Calculated properties

crystal, space group, case, functional, result
HfNi4P2, P42/mnm, -, r²SCAN, maximum phonon frequency 418 cm^-1; ⟨ω_ph⟩ 226 cm^-1; Debye temperature from the mean lattice vibrational frequency 433 K; largest phonon DOS gap 39 cm^-1; zero-point energy (ZPE) 42.0 meV atom⁻¹; specific heat capacity at constant volume c_V (T = 298 K) 0.328 J/g·K
cadmium diarsenide, "I4_122, #98", -, r²SCAN, slope of the VB edge energy vs. temperature at T = 300 K in a fixed cell 0.26 meV/K; fixed-lattice zero-point renormalisation of the valence band edge 19 meV; VBM renormalization at 300 K without thermal expansion 85 meV
ZnMn3O7, R-3, -, r2SCAN+U and HSE06, strongest infrared line wavenumber 454 cm^-1; integrated molar absorption coefficient of the strongest IR band 4157 km/mol; summed IR intensity ΣI_IR 10088 km/mol; largest ω_LO among the polar modes 732 cm^-1
HfBeGe, "P6_3/mmc, #194", (11-24)-oriented surface, r²SCAN, vacuum work function 4.3 eV